Computed values

orthorhombic KAg3Cd2 in Cmcm, no. 63 / r2SCAN meta-GGA / unit cell volume: 605.0 Å³ / number of atoms in the cell: 24 / volume per atom: 25.21 Å³
monoclinic Fe3CoPt4 in C2/m, no. 12 / DFT (PBE) / unit cell volume (Z = 2): 222.4 Å³
orthorhombic SrLa2H8 in Immm, no. 71 / r2SCAN meta-GGA / unit cell volume (Z = 2): 269.5 Å³
rhombohedral Al4Ti3O12 in R-3, no. 148 / rigid-ion Morse (force field) / unit cell volume (hexagonal axes, 57 atoms): 531.2 Å³
monoclinic K4AuCuP2 in C2/m, no. 12 / DFT (PBEsol) / unit cell volume: 418.8 Å³ / number of atoms in the cell: 16
monoclinic ZrO2 in P2_1/c, no. 14 / DFT (PBE) / unit cell volume: 144.2 Å³ / number of formula units Z: 4
tetragonal RbVN2 in I-42d, no. 122 / optB86b-vdW / unit cell volume: 273.3 Å³ / number of formula units Z: 4
Heusler MgPd2Sb / r2SCAN meta-GGA / unit cell volume: 273.4 Å³ / number of atoms in the cell: 16
trigonal Na2CaMnP2O8 in P-3m1, no. 164 / HSE06 hybrid DFT / unit cell volume (Z = 1): 164.6 Å³
B20 NiSi in P2_13, no. 198 / DFT (PBEsol) / unit cell volume: 89.24 Å³ / number of atoms in the cell: 8 / volume per atom: 11.15 Å³
tetragonal CaTiO3 in P4/mbm, no. 127 / HSE06 hybrid DFT / unit cell volume: 111.3 Å³ / number of atoms in the cell: 10
monoclinic Mn2Pd3Ag4Au2 in C2/m, no. 12 / PET-OMat-S (machine-learned potential) / unit cell volume (Z = 2): 363.2 Å³
orthorhombic ScTaSn2 in Pmn2_1, no. 31 / DFT (PBEsol) / unit cell volume (Z = 2): 169.4 Å³
orthorhombic Ba5(BO3)3F in Pnma, no. 62 / HSEsol / unit cell volume: 1134 Å³ / number of atoms in the cell: 72
triclinic Ag2HgGeTe3S in P1, no. 1 / PET-OMAD-S (machine-learned potential) / unit cell volume (Z = 1): 231.0 Å³ / volume per atom: 28.88 Å³
rhombohedral Sc4Ti3O12 in R-3, no. 148 / SevenNet-0+D3(BJ) (machine-learned potential) / unit cell volume (hexagonal axes): 611.3 Å³ / number of atoms in the cell: 57